Simulation summary

compound  space group  functional  result
Ag1 In2 La1  #63  DFT-r2SCAN  interband imaginary permittivity ε″ at 0.5 eV 29; interband imaginary permittivity ε″ at 0.75 eV 41; interband imaginary permittivity ε″ at 1 eV 33; interband imaginary permittivity ε″ at 1.25 eV 32; interband imaginary permittivity ε″ at 1.5 eV 32; interband imaginary permittivity ε″ at 2 eV 24
TiRhPdAl  I-4m2  DFT-r2SCAN  interband imaginary permittivity ε″ at 0.5 eV 43; interband imaginary permittivity ε″ at 0.75 eV 31; interband imaginary permittivity ε″ at 1 eV 29; interband imaginary permittivity ε″ at 1.25 eV 27; interband imaginary permittivity ε″ at 1.5 eV 27; interband imaginary permittivity ε″ at 2 eV 22
Mn1 V1  #221  DFT-r2SCAN  interband imaginary permittivity ε″ at 3 eV 24; interband imaginary permittivity ε″ at 5 eV 9.4
Ca1 Ga4 Pt2 Sc1  #38  DFT-r2SCAN  interband imaginary permittivity ε″ at 0.5 eV 56; interband imaginary permittivity ε″ at 0.75 eV 30; interband imaginary permittivity ε″ at 1 eV 26; interband imaginary permittivity ε″ at 1.25 eV 18; interband imaginary permittivity ε″ at 1.5 eV 21; interband imaginary permittivity ε″ at 2 eV 19
Ta2NiB2  P4/mbm  DFT-r2SCAN  interband imaginary permittivity ε″ at 3 eV 16; interband imaginary permittivity ε″ at 5 eV 12
Pt2ZnAl  P4/mmm  DFT-r2SCAN  interband imaginary permittivity ε″ at 3 eV 13; interband imaginary permittivity ε″ at 5 eV 6.4
Nb3 Ni1  #65  DFT-r2SCAN  interband imaginary permittivity ε″ at 0.5 eV 75; interband imaginary permittivity ε″ at 0.75 eV 82; interband imaginary permittivity ε″ at 1 eV 65; interband imaginary permittivity ε″ at 1.25 eV 48; interband imaginary permittivity ε″ at 1.5 eV 40; interband imaginary permittivity ε″ at 2 eV 24
Ga3 Pt2 Sr4  #12  DFT-r2SCAN  interband imaginary permittivity ε″ at 3 eV 5.7; interband imaginary permittivity ε″ at 5 eV 4.8